compound; space group; functional; result
intermetallic VNi5In; P4/mmm, tetragonal; r²SCAN; cell volume per atom 12.9 Å3/atom
Ba2GeS5; Cm; r²SCAN and r²SCAN+rVV10; "maximum Pockels coefficient r_max 7.83 pm/V; maximum electro-optic figure of merit n³r 87.1 pm/V; max. EO figure of merit n³r/εr (εr parallel to the field) 6.38 pm/V"